Computed values

r2SCAN run on La8RuZn2 (space group C2/m) finished: mean Bader basin volume (La) = 30.5 Å³, mean Bader basin volume (Ru) = 32.5 Å³, mean Bader basin volume (Zn) = 31.8 Å³
r2SCAN run on YWB3 (space group P2_1/m) finished: mean Bader basin volume (Y) = 14.0 Å³, mean Bader basin volume (W) = 15.1 Å³, mean Bader basin volume (B) = 9.4 Å³
r2SCAN run on YPt10Bi (space group Pmmm) finished: mean Bader basin volume (Y) = 14.9 Å³, mean Bader basin volume (Pt) = 18.2 Å³, mean Bader basin volume (Bi) = 21.4 Å³
r2SCAN run on Ti3AuAl2 (space group P4/mmm) finished: mean Bader basin volume (Ti) = 12.4 Å³, mean Bader basin volume (Au) = 22.1 Å³, mean Bader basin volume (Al) = 19.5 Å³
r2SCAN run on Ca2Rh3IrSn4 (space group P-4m2) finished: mean Bader basin volume (Ca) = 14.5 Å³, mean Bader basin volume (Rh) = 24.0 Å³, mean Bader basin volume (Ir) = 25.3 Å³, mean Bader basin volume (Sn) = 21.7 Å³
r²SCAN+rVV10 run on HgCdS2 (space group Pna2_1) finished: mean Bader basin volume (Hg) = 25.1 Å³, mean Bader basin volume (Cd) = 20.5 Å³, mean Bader basin volume (S) = 27.8 Å³
r2SCAN run on MnNiRh4Ga2 (space group P4/mmm) finished: mean Bader basin volume (Mn) = 9.9 Å³, mean Bader basin volume (Ni) = 10.4 Å³, mean Bader basin volume (Rh) = 16.1 Å³, mean Bader basin volume (Ga) = 11.0 Å³
r2SCAN run on Mn5Pd6Au (space group Immm) finished: mean Bader basin volume (Mn) = 11.3 Å³, mean Bader basin volume (Pd) = 17.4 Å³, mean Bader basin volume (Au) = 18.7 Å³
r2SCAN run on GdRu2SiP (space group I4mm) finished: mean Bader basin volume (Gd) = 16.3 Å³, mean Bader basin volume (Ru) = 17.6 Å³, mean Bader basin volume (Si) = 13.0 Å³, mean Bader basin volume (P) = 16.4 Å³
r2SCAN run on NaMgF3 (space group Cmcm) finished: mean Bader basin volume (Na) = 7.8 Å³, mean Bader basin volume (Mg) = 4.4 Å³, mean Bader basin volume (F) = 14.1 Å³
r2SCAN run on SrMgH4 (space group Cmc2_1) finished: mean Bader basin volume (Sr) = 18.8 Å³, mean Bader basin volume (Mg) = 5.8 Å³, mean Bader basin volume (H) = 12.4 Å³
r2SCAN run on YZrNi2 (space group P21/m) finished: mean Bader basin volume (Y) = 16.4 Å³, mean Bader basin volume (Zr) = 15.5 Å³, mean Bader basin volume (Ni) = 20.5 Å³
r2SCAN run on V15WFe4 (space group P4/mmm) finished: mean Bader basin volume (V) = 11.8 Å³, mean Bader basin volume (W) = 20.2 Å³, mean Bader basin volume (Fe) = 15.4 Å³
r2SCAN run on HfTi3Ni2 (space group Cmcm) finished: mean Bader basin volume (Hf) = 18.4 Å³, mean Bader basin volume (Ti) = 13.0 Å³, mean Bader basin volume (Ni) = 17.8 Å³
r2SCAN run on SrPd6Si4 (space group P-6m2) finished: mean Bader basin volume (Sr) = 16.5 Å³, mean Bader basin volume (Pd) = 17.3 Å³, mean Bader basin volume (Si) = 13.1 Å³
r2SCAN run on MnPt15Zn4 (space group P4/mmm) finished: mean Bader basin volume (Mn) = 9.5 Å³, mean Bader basin volume (Pt) = 16.5 Å³, mean Bader basin volume (Zn) = 9.7 Å³
r²SCAN+rVV10 run on NH4Be2(BO3)F2 (space group R3) finished: mean Bader basin volume (N) = 14.4 Å³, mean Bader basin volume (H) = 2.6 Å³, mean Bader basin volume (Be) = 1.3 Å³, mean Bader basin volume (B) = 1.7 Å³, mean Bader basin volume (O) = 15.0 Å³, mean Bader basin volume (F) = 16.2 Å³
r2SCAN run on Ca2YRuO6 (space group P2_1/c) finished: mean Bader basin volume (Ca) = 11.8 Å³, mean Bader basin volume (Y) = 12.0 Å³, mean Bader basin volume (Ru) = 9.8 Å³, mean Bader basin volume (O) = 13.6 Å³
r2SCAN run on Co2Pt7 (space group Fmmm) finished: mean Bader basin volume (Co) = 9.7 Å³, mean Bader basin volume (Pt) = 15.9 Å³
r²SCAN+rVV10 run on C20H12N4S4 (space group P-1) finished: mean Bader basin volume (C) = 10.3 Å³, mean Bader basin volume (H) = 6.8 Å³, mean Bader basin volume (N) = 15.5 Å³, mean Bader basin volume (S) = 25.7 Å³
r2SCAN run on Nb2Ni9Ag (space group P4/mmm) finished: mean Bader basin volume (Nb) = 12.1 Å³, mean Bader basin volume (Ni) = 11.7 Å³, mean Bader basin volume (Ag) = 14.7 Å³
r²SCAN+U run on RbKUF6 (space group P-31c) finished: mean Bader basin volume (Rb) = 27.7 Å³, mean Bader basin volume (K) = 20.2 Å³, mean Bader basin volume (U) = 17.9 Å³, mean Bader basin volume (F) = 19.3 Å³
r2SCAN run on Rh3AgIn4 (space group R-3m) finished: mean Bader basin volume (Rh) = 18.7 Å³, mean Bader basin volume (Ag) = 17.3 Å³, mean Bader basin volume (In) = 15.9 Å³
r2SCAN run on TaPd (space group P4/nmm) finished: mean Bader basin volume (Ta) = 15.4 Å³, mean Bader basin volume (Pd) = 17.4 Å³
r²SCAN+rVV10 run on C16H14N4O5 (space group P-1) finished: mean Bader basin volume (C) = 9.0 Å³, mean Bader basin volume (H) = 6.0 Å³, mean Bader basin volume (O) = 15.2 Å³, mean Bader basin volume (N) = 14.7 Å³
r2SCAN run on Tl2GeF6 (space group P-3m1) finished: mean Bader basin volume (Tl) = 26.9 Å³, mean Bader basin volume (Ge) = 5.5 Å³, mean Bader basin volume (F) = 13.9 Å³
r2SCAN run on Hf4GaC2Bi (space group P-6m2) finished: mean Bader basin volume (Hf) = 13.9 Å³, mean Bader basin volume (Ga) = 24.4 Å³, mean Bader basin volume (C) = 14.4 Å³, mean Bader basin volume (Bi) = 28.4 Å³
r2SCAN run on Mg2Pt5Si (space group Pbam) finished: mean Bader basin volume (Mg) = 4.8 Å³, mean Bader basin volume (Pt) = 19.7 Å³, mean Bader basin volume (Si) = 9.7 Å³
r²SCAN+rVV10 run on Au2RuBr6 (space group C2/c) finished: mean Bader basin volume (Au) = 26.9 Å³, mean Bader basin volume (Ru) = 14.1 Å³, mean Bader basin volume (Br) = 30.8 Å³
r2SCAN run on PbFCl-type LaSeF (space group P4/nmm) finished: mean Bader basin volume (La) = 19.4 Å³, mean Bader basin volume (Se) = 30.0 Å³, mean Bader basin volume (F) = 12.5 Å³
r2SCAN run on NiSnTe (space group Pmn2_1) finished: mean Bader basin volume (Ni) = 14.3 Å³, mean Bader basin volume (Sn) = 22.9 Å³, mean Bader basin volume (Te) = 27.6 Å³
r²SCAN+rVV10 run on LaUO2I2 (space group P4mm) finished: mean Bader basin volume (La) = 19.8 Å³, mean Bader basin volume (U) = 20.9 Å³, mean Bader basin volume (O) = 12.8 Å³, mean Bader basin volume (I) = 43.6 Å³